When La2Mo2C3 (C2/m) (+3% biaxial strain in the (100) plane, other dimensions held) is calculated with PBEsol+DMFT, the Sommerfeld constant is 5.509 mJ/(mol K²).

When CoSn (P21/c) (on the lattice of IrSn) is calculated with PBEsol+DMFT, the Sommerfeld constant is 2.590 mJ/(mol K²).